Calculated properties

Crystal & Symmetry & Theory & Remark & Result \\
\hline
TlAsSe₃ & No. 4 & PET-MAD-S 1.6 (machine-learned potential) & - & unit cell volume 302.9 Å³; number of formula units Z 2 \\
Nb₃Se₂ & No. 139 & optB86b-vdW & - & unit cell volume 194.7 Å³; number of atoms in the cell 10; volume per atom 19.47 Å³ \\
CuSnO2 & P4mm & DFT (LDA) & doubtful: it relaxed to a cell whose proportions differ from the given one's by over 8% & unit cell volume (Z = 1) 54.57 Å³ \\
CsAsF₄ & No. 5 & PET-MAD-S 1.6 (machine-learned potential) & - & unit cell volume 255.1 Å³; number of formula units Z 2 \\
Hf6CNO & P312 & DFT (r2SCAN) & - & unit cell volume (9 atoms) 139.9 Å³ \\
K2MgZn3F12 & R-3m & DFT (r2SCAN) & - & unit cell volume (hexagonal axes) 799.7 Å³; number of atoms in the cell 54 \\
Ca₁₀CoCr₉O₃₈(O₂) & No. 1 & r2SCAN+U & - & unit cell volume (60 atoms) 822.6 Å³ \\
ZnZr₃N & No. 47 & DFT (r2SCAN) & - & unit cell volume (5 atoms) 88.50 Å³ \\